Q: What does r²SCAN with HSE06 band edges give for V_P in BeP2Sn (space group I-42d, tetragonal) (at the defect's most favorable μ limit)?
A: The defect formation energy ΔHD,q (q = +1, EF = EV) is 0.94 eV, the defect formation energy ΔHD,q (q = 0, EF = EV) is 1.61 eV and the defect formation energy ΔHD,q (q = -1, EF = EV) is 2.78 eV.

Task: estimate the DFT (r2SCAN) result for MgNiZn11 (space group C2/m).
Answer: N(EF) 0.32 per eV per atom

Q: What does DFT (r2SCAN) give for In2S2Te2Y (space group Cm, monoclinic)?
A: The average distance from the Y site to its 3 nearest neighbors is 2.730 Å.

Q: What does DFT (r2SCAN) give for CaMgAg (space group C2/m)?
A: The real relative permittivity (n² − k²) at 633 nm is -15 and the Im(ε) at 633 nm is 8.8.

Task: estimate the hybrid DFT (HSE06) result for Ge→Se substitution at the NiGe(010)/Ge(001) junction interface (1.55×10¹⁴ atoms/cm²) (remark: an idealized interface; the same calculation in r2SCAN failed its lab check).
Answer: energy with respect to the main interfacial site when replacing Ge in the germanium interior 1.61 eV, E_rel (substitutional, Ge atomic layer 3, main interface site = 0) 0.76 eV, total energy with the impurity replacing Ge in the first atomic layer of NiGe minus that with it at the main interface site 0.00 eV and site energy when replacing germanium in the interior of NiGe, with the main interface site taken as zero 0.74 eV

Task: estimate the PBEsol+D4 result for double perovskite Ba2MgO6U (+2% isotropic strain within the (111) plane).
Answer: orientationally averaged electronic relative permittivity εr,∞ 4.373, polarization-averaged long-wavelength refractive index 2.091 and birefringence (ne − no) -0.008

Q: What does DFT (r2SCAN) give for K2O12P4Zn (space group Cc, monoclinic)?
A: The second-order elastic constant C11 is 113 GPa, the second-order elastic constant C12 is 26.5 GPa, the second-order elastic constant C13 is 32.1 GPa, the second-order elastic constant C22 is 65.3 GPa, the second-order elastic constant C23 is 18.1 GPa and the second-order elastic constant C33 is 62.0 GPa.

Q: What does DFT (r2SCAN) give for ordered ScHf2.5Zr2.5 (space group C2/m, monoclinic)?
A: The reflectivity at 450 nm is 47 %, the reflectivity at 550 nm is 52 %, the reflectivity at 633 nm is 58 % and the reflectivity at 650 nm is 59 %.

Q: What does r²SCAN shifted to the HSE06 gap give for InO5RhSr2 (space group Cmc21, orthorhombic)?
A: The na(589 nm) is 2.36, the refractive index nb at 589 nm is 2.25 and the refractive index at 589 nm for light polarized along c is 2.13.

Q: What does r²SCAN+rVV10 give for Pd3Sb2Sr2 (space group P21/c, monoclinic)?
A: The computed band gap with SOC is 0.00 eV.

Task: estimate the HSE06+D3 result for C2H6Zn (space group P21/c, monoclinic).
Answer: lowest q = 0 optical phonon frequency ν_opt (minus sign if imaginary) 43.47 1/cm

Q: What does r²SCAN shifted to the HSE06 gap give for BaO6PaTa (space group P-31c, trigonal)?
A: The photon energy hν at the 1 per micron onset of direct absorption is 5.55 eV, the computed blueshift of the absorption onset from the bandgap is 0.23 eV, the photon energy hν at the 10 per micron onset of direct absorption is 5.96 eV, the direct contribution to the absorption coefficient at 589 nm is 0.00 per μm and the limiting efficiency of a 0.5-micrometre-thick solar cell based on the direct absorption spectrum is 0.0 %.